Simulation summary

- VO2 in Pbca: r²SCAN abs(P(E_F)) 100 %, min(E_non-FM) − E_FM 25.8 meV per magnetic atom